First-principles data

Crystal  Symmetry  Case  Method  Remark  Result
Cl₆FeKMn  P312  -  r2SCAN+U+rVV10  -  size of the Mn NMR quadrupolar coupling CQ 4.60 MHz; Mn NQR frequency ν_NQR (highest line) 1.38 MHz; principal EFG component Vzz at the Fe site -0.30 ×10²¹ V/m²; iron electric field gradient (EFG) asymmetry parameter 0.00; principal EFG component Vzz at the Cl site 8.78 ×10²¹ V/m²; chlorine electric field gradient (EFG) asymmetry parameter 0.88
Co₅FeS₈  F4̄3m  -  r2SCAN+U and HSE06  signs depend on the cell's orientation  piezoelectric polarisation per unit strain, e14 0.23 C/m²
InSbTe₂  R3m  electrons in the conduction band  HSE06 + spin-orbit coupling  -  (PF/τ)_max (600 K, abs(S) ≥ 100 μV/K) 50 ×10¹⁰ W/(m K² s)
Bi₂Mn₆Ni  P6̄2m  -3% equibiaxial strain in (101̄0)  PBEsol  -  calculated bandgap 0.00 eV
MgRhGa  I4mm  -  r2SCAN  -  site-resolved magnetic moment (Rh) 0.26 μB
Ba₂ClF₇Ni₂  P2₁/m  -  r2SCAN+U  -  hole mass along the b-axis 2.5 m_0; effective mass of holes in the c direction 12 m_0
Y5Sb4Te  Immm  -  r2SCAN+rVV10  -  net magnetic moment μ 0.00 μB/atom
Ba₃Mo₂O₉Sc  Cm  -  r2SCAN+U  -  band-gap shift per unit pressure -11.5 meV/GPa; calculated band-gap deformation potential dE_g/d ln V 1.81 eV; calculated logarithmic volume derivative of the minimum direct bandgap 1.70 eV; volume scaling exponent of the magnetic moment 0.47; bulk modulus −V(∂P/∂V) 157 GPa
MgMnSe₂  R3m  -  r2SCAN+rVV10  -  mass-specific isochoric heat capacity at 298 K 0.392 kJ/(kg K)
CsBaB3O6  P321  -  r2SCAN  -  bulk elastic modulus 40 GPa
Ni₃ScZn₂  P6/mmm  -  r2SCAN  -  optical dielectric constant (real part, 633 nm) -11; imaginary part of the dielectric function at 633 nm 13
Ca₂PtSe  P4/mmm  -  PET-MAD-S 1.6 (machine-learned potential)  without LO-TO splitting  top zone-centre optical mode 201 cm⁻¹